## Ho2O2S (P-3m1, trigonal)
r2SCAN+rVV10 results
lattice thermal conductivity in its best direction at 300 K by the Boltzmann equation in r2SCAN: 20.06 W/(m K)

## clinosafflorite (CoAs2)
r²SCAN results
lattice thermal conductivity in its best direction at 300 K by the Boltzmann equation in r2SCAN: 31.00 W/(m K)
rise in the lattice thermal conductivity in r2SCAN at 300 K with one isotope of each element: 0 %

## ScCr(BO3)2 (R-3, rhombohedral), temperature: 300
r²SCAN results
remark: without scattering by spins
lattice thermal conductivity in its best direction at 300 K by the Boltzmann equation in r2SCAN: 26.18 W/(m K)
mean lattice thermal conductivity with one isotope of each element at 300 K by the Boltzmann equation in r2SCAN: 24.64 W/(m K)
lattice thermal conductivity along a at 300 K by the Boltzmann equation in r2SCAN: 26.18 W/(m K)
lattice thermal conductivity along b at 300 K by the Boltzmann equation in r2SCAN: 26.18 W/(m K)
lattice thermal conductivity along c at 300 K by the Boltzmann equation in r2SCAN: 20.79 W/(m K)

## AcN (P6_3mc, hexagonal)
r²SCAN results
lattice thermal conductivity in its best direction at 300 K by the Boltzmann equation in r2SCAN: 31.66 W/(m K)

## Lu2SiO5 (P2_1/c, monoclinic)
r²SCAN results
lattice thermal conductivity in its best direction at 300 K by the Boltzmann equation in r2SCAN: 4.35 W/(m K)

## calcite-type GaBO3, temperature: 300
r²SCAN results
lattice thermal conductivity in its best direction at 300 K by the Boltzmann equation in r2SCAN: 17.49 W/(m K)
mean lattice thermal conductivity with one isotope of each element at 300 K by the Boltzmann equation in r2SCAN: 17.44 W/(m K)
share of the heat-carrying phonons' scattering that is by four-phonon collisions at 300 K by the Boltzmann equation in r2SCAN: 3.0 %
free path beyond which half of the heat is carried at 300 K by the Boltzmann equation in r2SCAN: 38.7 nm
lattice thermal conductivity along a at 300 K by the Boltzmann equation in r2SCAN: 16.91 W/(m K)
lattice thermal conductivity along b at 300 K by the Boltzmann equation in r2SCAN: 16.91 W/(m K)

## CaV2O6 (C2/m, monoclinic)
r2SCAN+rVV10 results
lattice thermal conductivity in its best direction at 300 K by the Boltzmann equation in r2SCAN: 5.95 W/(m K)

## ordered CuGaTe1.5Se0.5 (C2, monoclinic)
r2SCAN+rVV10 results
lattice thermal conductivity in its best direction at 300 K by the Boltzmann equation in r2SCAN: 10.29 W/(m K)

## Zn4Be3Si3O13 (P-43n, cubic), temperature: 300
r²SCAN results
lattice thermal conductivity in its best direction at 300 K by the Boltzmann equation in r2SCAN: 18.77 W/(m K)
mean lattice thermal conductivity with one isotope of each element at 300 K by the Boltzmann equation in r2SCAN: 19.10 W/(m K)
share of the heat-carrying phonons' scattering that is by four-phonon collisions at 300 K by the Boltzmann equation in r2SCAN: 5.0 %
free path beyond which half of the heat is carried at 300 K by the Boltzmann equation in r2SCAN: 210.2 nm
lattice thermal conductivity along a at 300 K by the Boltzmann equation in r2SCAN: 18.77 W/(m K)
lattice thermal conductivity along b at 300 K by the Boltzmann equation in r2SCAN: 18.77 W/(m K)

## zircon-type ScVO4
r²SCAN results
lattice thermal conductivity in its best direction at 300 K by the Boltzmann equation in r2SCAN: 3.96 W/(m K)

## hawleyite (CdS), temperature: 300
r2SCAN+rVV10 results
lattice thermal conductivity in its best direction at 300 K by the Boltzmann equation in r2SCAN: 12.69 W/(m K)
mean lattice thermal conductivity with one isotope of each element at 300 K by the Boltzmann equation in r2SCAN: 13.35 W/(m K)
share of the heat-carrying phonons' scattering that is by four-phonon collisions at 300 K by the Boltzmann equation in r2SCAN: 36.0 %
free path beyond which half of the heat is carried at 300 K by the Boltzmann equation in r2SCAN: 132.2 nm
lattice thermal conductivity along a at 300 K by the Boltzmann equation in r2SCAN: 12.69 W/(m K)
lattice thermal conductivity along b at 300 K by the Boltzmann equation in r2SCAN: 12.69 W/(m K)
measured: CdS (greenockite, P63mc): thermal conductivity = 14 W/(m K) (in the basal plane)